DFT results

Formula & Space group & Case & Functional & Theoretical band-gap energy [eV] \\
\hline
Li2Y2Ge2Mo9O24 & R3m & - & r2SCAN+rVV10 & 1.02 \\
PtP$_{2}$S$_{6}$ & C2 & - & GW (G0W0 from r2SCAN) & 2.03 \\
Li$_{2}$LaNpTe$_{4}$ & P2/m & - & HSE & 1.49 \\
Bi$_{3}$SbTe$_{2}$ & C2/c & - & HSE & 0.00 \\
Rb$_{2}$CaMgSb$_{2}$ & P$\bar{4}$m2 & +0.5% uniaxial strain along [001] & evGW0@r2SCAN & 2.21 \\
Zr$_{5}$C$_{4}$O & Immm & - & r²SCAN & 0.00 \\
Sr24Ti7SiO40 & I-4m2 & - & r2SCANh & 4.42 \\
Ce$_{2}$CrN$_{3}$ & Immm & - & r²SCAN & 0.00 \\